Calculated properties

| Formula | Symmetry | Functional | Remark | Result |
|---|---|---|---|---|
| Hg2ZnSe3 (mercury zinc selenide) | No. 9 | r2SCAN+rVV10 | - | energy above the ground-state hull 23 meV/atom; cohesion energy 2.30 eV atom⁻¹; DOS at the Fermi level 0.002 per eV per atom; Sommerfeld parameter γ from the bare DOS at E_F 0.030 mJ/(mol K²); volumetric mass density 7.33 g/cm³; formation energy per atom including spin-orbit coupling -0.431 eV atom⁻¹ |
| Nd-Ni-Cd compound NdNi4Cd | No. 216 | r²SCAN | - | energy above the ground-state hull 0.0 meV/atom; DOS at the Fermi level 0.46 per eV per atom; Sommerfeld parameter γ from the bare DOS at E_F 6.48 mJ/(mol K²); volumetric mass density 9.26 g/cm³; total moment (4f moments not included) 0.73 μB per formula unit |
| NiBSe3 | No. 12 | r2SCAN+rVV10 | - | constant-volume heat capacity at 50 K 22.0 J/(mol K); constant-volume heat capacity at 100 K 58.0 J/(mol K); constant-volume heat capacity at 200 K 91.5 J/(mol K); constant-volume heat capacity at 298 K 105.5 J/(mol K); constant-volume heat capacity at 600 K 118.5 J/(mol K); constant-volume heat capacity at 1000 K 122.5 J/(mol K) |
| ScCo4B (scandium cobalt boride) | No. 191 | r²SCAN | - | energy above the ground-state hull 82 meV/atom; cohesion energy 5.07 eV atom⁻¹; DOS at the Fermi level 0.93 per eV per atom; Sommerfeld parameter γ from the bare DOS at E_F 13.20 mJ/(mol K²); volumetric mass density 6.95 g/cm³ |
| amorphous Si0.36Al0.35Hf0.29O1.33N0.33 | - | r2SCAN+rVV10 | a learned potential made the glass | S_vib(300 K) 1.83 k_B per atom; zero-point energy per atom 89.8 meV/atom |
| TiSiN2O | Cc | PET-OMAD-S (machine-learned potential) | - | lowest Γ-point phonon frequency excluding acoustic modes (imaginary reported as negative) 141.9 cm^-1; coefficient of linear expansion at 300 K averaged over the three principal axes -1.426 ppm/°C; heat-capacity-weighted average of the mode Grüneisen parameters at 300 K -0.221; C_p at 300 K 79.80 J/(mol K); entropy at 298.15 K 70.75 J/(mol K) |
| amorphous As10Se90 | - | r2SCAN+rVV10 | a learned potential made the glass | S_vib(300 K) 5.35 k_B per atom; zero-point energy per atom 24.4 meV/atom |
| Mg-Hf-Rh-Pd compound MgHfRhPd | No. 216 | r²SCAN | - | energy above the ground-state hull 55 meV/atom; cohesion energy 5.18 eV atom⁻¹; DOS at the Fermi level 0.51 per eV per atom; Sommerfeld parameter γ from the bare DOS at E_F 4.76 mJ/(mol K²); volumetric mass density 10.42 g/cm³; formation energy per atom including spin-orbit coupling -0.779 eV atom⁻¹ |
| KTa2Te4 (potassium tantalum telluride) | No. 12 | r2SCAN+rVV10 | - | energy above the ground-state hull 5 meV/atom; cohesion energy 4.56 eV atom⁻¹; DOS at the Fermi level 0.48 per eV per atom; Sommerfeld parameter γ from the bare DOS at E_F 7.91 mJ/(mol K²); volumetric mass density 7.33 g/cm³; formation energy per atom including spin-orbit coupling -0.612 eV atom⁻¹ |
| FeAsP | No. 14 | r²SCAN | - | vib. entropy (50 K) 1.8 J/(mol K); vib. entropy (100 K) 11.4 J/(mol K); vib. entropy (200 K) 39.3 J/(mol K); vib. entropy (298 K) 62.7 J/(mol K); vib. entropy (600 K) 110.7 J/(mol K); vib. entropy (1000 K) 147.9 J/(mol K) |
| KSrHfWO6 | No. 216 | a learned potential, harmonic, at constant volume, without any electrons' part, on a structure that the potential relaxed and DFT didn't | - | constant-volume heat capacity C_V at 298 K (MLIP, harmonic approximation) 201 J/(mol K) |
| La6Bi2PTe3 | No. 12 | r2SCAN+rVV10 | - | energy above the ground-state hull 18 meV/atom; cohesion energy 5.15 eV atom⁻¹; DOS at the Fermi level 0.41 per eV per atom; Sommerfeld parameter γ from the bare DOS at E_F 11.5 mJ/(mol K²); volumetric mass density 6.86 g/cm³; formation energy per atom including spin-orbit coupling -1.677 eV atom⁻¹ |